{"compound": "Sc4Au3In", "space_group": "R-3m", "system": "at 3 GPa", "method": "PET-OMat-S (machine-learned potential)", "lowest optical phonon at the zone centre (negative if imaginary) [cm⁻¹]": 28.35}
{"compound": "rhombohedral BaCrF6", "space_group": "R-3m, #166", "system": "+1% biaxial strain parallel to (0001), zero out-of-plane strain", "method": "MACE-MPA-0 (machine-learned potential)", "lowest optical phonon at the zone centre (negative if imaginary) [cm⁻¹]": 50.74}
{"compound": "tetragonal Sc2HfCu", "space_group": "P4/mmm, #123", "method": "LDA", "lowest optical phonon at the zone centre (negative if imaginary) [cm⁻¹]": 110.6}
{"compound": "Mg3CdSe4", "space_group": "P-4m2", "method": "PBE0-1/3", "lowest optical phonon at the zone centre (negative if imaginary) [cm⁻¹]": 49.51}
{"compound": "tetragonal BaYbCu2Se2F2", "space_group": "P4mm, #99", "method": "SevenNet-l3i5 (machine-learned potential)", "lowest optical phonon at the zone centre (negative if imaginary) [cm⁻¹]": 37.97}
{"compound": "rhombohedral B2PSb", "space_group": "R3m, #160", "system": "P = 12 GPa", "method": "PBEsol", "lowest optical phonon at the zone centre (negative if imaginary) [cm⁻¹]": 137.9, "mean lattice thermal conductivity at 300 K [W/(m K)]": 228.3, "lattice thermal conductivity across the c axis at 300 K [W/(m K)]": 252.5, "lattice thermal conductivity along the c axis at 300 K [W/(m K)]": 179.8, "mean lattice thermal conductivity at 300 K with a single isotope of each element [W/(m K)]": 290.5}
{"compound": "tetragonal LiZrBi", "space_group": "P4/nmm, #129", "method": "HSEsol", "lowest optical phonon at the zone centre (negative if imaginary) [cm⁻¹]": 63.51}
{"compound": "HfZr2B6", "space_group": "P6/mmm", "method": "HSE12", "lowest optical phonon at the zone centre (negative if imaginary) [cm⁻¹]": 209.2}
{"compound": "tetragonal Ca4BiSe2I", "space_group": "I4/mmm, #139", "method": "PET-OMat-S (machine-learned potential)", "lowest optical phonon at the zone centre (negative if imaginary) [cm⁻¹]": 54.06}
{"compound": "orthorhombic Al2NP", "space_group": "Pmc21, #26", "system": "-2% equibiaxial strain in (010)", "method": "r²SCAN", "lowest optical phonon at the zone centre (negative if imaginary) [cm⁻¹]": 148.1, "mean lattice thermal conductivity at 300 K [W/(m K)]": 67.00, "mean lattice thermal conductivity at 300 K with a single isotope of each element [W/(m K)]": 67.02}
{"compound": "monoclinic ScBi2S4Br", "space_group": "C2/m, #12", "method": "r²SCAN", "lowest optical phonon at the zone centre (negative if imaginary) [cm⁻¹]": 41.01}
{"compound": "W2CuNi", "space_group": "Pmm2", "method": "r²SCAN", "remark": "doubtful: differences from other cells or methods may come from unequal k-meshes, smearings or other settings", "lowest optical phonon at the zone centre (negative if imaginary) [cm⁻¹]": -39.35}